{"formula": "CaZn2As2", "sg": "P-3m1", "xc": "the study of doping limits (r2SCAN+rVV10, against HSE06's band edges)", "p-type Fermi-level pinning energy above the valence-band maximum [eV]": -1.09, "n-type Fermi-level limit below E_C [eV]": 0.29}
{"formula": "NaBa4B3N6", "sg": "Im-3m", "xc": "the study of doping limits (r2SCAN, against HSE06's band edges)", "p-type Fermi-level pinning energy above the valence-band maximum [eV]": 0.98, "n-type Fermi-level limit below E_C [eV]": 0.24, "larger of the doping-limit offsets E_C − E_lim(n) and E_lim(p) − E_V [eV]": 0.98}